First-principles data

Within r2SCAN, the (100) facet of Sr₂Ge₃O₈ [No. 12] (outermost layer Sr, subsurface O) is found to have a surface energy γ of 1.01 J/m².
The (331) facet of Co₂BeSi [No. 225] was studied in r2SCAN, where its surface energy γ equals 2.74 J/m².